Computed values

Calculations on Hf3ZrO2 [Imma] with r2SCAN yield a unit cell volume of 373.7 Å³ and a number of formula units Z of 4.
With PBEsol, we obtain for Pt2RuSc3 [C2/m] a unit cell volume (Z = 2) of 200.6 Å³ and a volume per atom of 16.72 Å³.
Calculations on manganese (Mn) [Im-3m] with PBE yield a conventional cell volume of 21.41 Å³ and a number of atoms in the cell of 2.
Calculations on silver tetracyanoborate (AgBC4N4) [P-43m] with WC yield a unit cell volume (Z = 1) of 185.7 Å³ and a volume per atom of 18.57 Å³.